When Y2GeBrCl [#12] is calculated with HSE06+D3(BJ) (remark: doubtful), the average electron effective mass is 0.27 m₀.